DFT results

According to HSE06, Mn substituting for Ni in NiAl2O4 in I41/amd (1 in 4) has a net spin moment of the cell of 11 μB and a largest spin moment on one atom of 4.511 μB.
At the LC-ωPBE level, vanadium replacing lead in cubic calcium hexafluoroplumbate in Fm-3m, no. 225 (sublattice concentration 1/4) shows a net spin moment of the cell of 1 μB and a largest spin moment on one atom of 1.029 μB.
According to LDA, a neutral Pd vacancy in Pd2OCl2 in I41/amd (30-atom cell) (remark: doubtful: the moment doesn't fit the electron count, so bands are partly filled on this k-mesh) has a net spin moment of the cell of 1.653 μB and a largest spin moment on one atom of 0.304 μB.
According to r2SCAN, chlorine replacing oxygen (Cl_O) in tetragonal lanthanum vanadate in I4_1/a, no. 88 (doped with 3.12% chlorine) has a net spin moment of the cell of 1 μB and a largest spin moment on one atom of 0.743 μB.
According to r2SCAN+rVV10, gallium replacing titanium (Ga_Ti) in ilmenite-type nickel titanate (sublattice concentration 1/8) (remark: not the ground state) has a net spin moment of the cell of 15 μB and a largest spin moment on one atom of 1.641 μB.
At the vdW-DF-cx level, bromine replacing selenium (Br_Se) in orthorhombic Cs2 Pt3 Se4 in Fmmm, no. 69 (sublattice concentration 1/16) shows a net spin moment of the cell of 0.999 μB and a largest spin moment on one atom of 0.187 μB.
At the PBEsol+U level, Al substituting for Mg (site 2 of 2) in Mg5Zn3O8 in I4/mmm (1 in 10) (remark: doubtful) shows a net spin moment of the cell of 0.001 μB and a largest spin moment on one atom of 0.000 μB.
At the PBEsol+U+SOC level, nitrogen replacing oxygen (N_O) (site 1 of 3) in monoclinic Cl1 Mo1 O4 Sm1 in C2/m, no. 12 (doped with 12.5% nitrogen) shows a net spin moment of the cell of 10.91 μB, a largest spin moment on one atom of 4.868 μB and a largest orbital moment on one atom, in size of 2.569 μB.
At the TM level, Hf substituting for La in Sr2La2O5 in Cmce (1 in 8) shows a net spin moment of the cell of 1 μB and a largest spin moment on one atom of 0.255 μB.
According to mBEEF, magnesium replacing indium (Mg_In) in trigonal Ca1 F6 Ga1 In1 in P312, no. 149 (doped with 25% magnesium) has a net spin moment of the cell of 1 μB.
According to LDA, mercury replacing gallium (Hg_Ga) in tetragonal lithium tetraiodogallate in I-4, no. 82 (sublattice concentration 1/5) has a net spin moment of the cell of 0.991 μB and a largest spin moment on one atom of 0.165 μB.
At the r2SCAN+rVV10 level, aluminum replacing iron (Al_Fe) in orthorhombic Fe1 Na2 Se2 in Ibam, no. 72 (sublattice concentration 1/6) (remark: not the ground state) shows a net spin moment of the cell of 19 μB and a largest spin moment on one atom of 3.369 μB.
At the PBEsol level, a neutral Mg vacancy in MgPd3O6 in Cmmm (40-atom cell) (remark: doubtful: the moment doesn't fit the electron count, so bands are partly filled on this k-mesh) shows a net spin moment of the cell of 0.812 μB and a largest spin moment on one atom of 0.080 μB.
According to PBEsol+D3, carbon replacing nitrogen (C_N) in rhombohedral ordered Ca2NCl0.5I0.5 in R-3m, no. 166 (sublattice concentration 1/8) has a net spin moment of the cell of 1 μB and a largest spin moment on one atom of 0.689 μB.
At the PBEsol level, Zr substituting for Gd in M-type GdTaO4 in C2/c (1 in 4) shows a net spin moment of the cell of 20.04 μB and a largest spin moment on one atom of 6.806 μB.
At the r2SCAN level, a neutral vacancy on the nickel sublattice (V_Ni) (site 3 of 3) in rhombohedral Ni3 O6 Pt1 in R3, no. 146 (supercell size: 40 atoms) shows a net spin moment of the cell of 0.000 μB and a largest spin moment on one atom of 1.572 μB.
At the HSE06 level, Re on the Sn site in δ-AuSn (1-in-16 replacement) (remark: doubtful) shows a net spin moment of the cell of 4.639 μB.
According to r2SCAN, silver replacing aluminum (Ag_Al) in cubic aluminum nitride in F-43m, no. 216 (sublattice concentration 1/27) has a net spin moment of the cell of 2 μB and a largest spin moment on one atom of 0.344 μB.
At the r2SCAN level, a neutral vacancy on the manganese sublattice (V_Mn) in tetragonal As1 Mn1 O1 Sc1 in P4/nmm, no. 129 (supercell size: 32 atoms) (remark: doubtful) shows a net spin moment of the cell of 26.97 μB.